Computed values

| Compound | Space group | Case | Functional | r2SCAN BTE lattice thermal conductivity along c at 300 K [W/mK] |
|---|---|---|---|---|
| Cu3TaTe4 | P-43m | temperature: 300 | r2SCAN+rVV10 | 5.07 |
| CuMgInTe3 | C2221 | temperature: 300 | r2SCAN | 7.17 |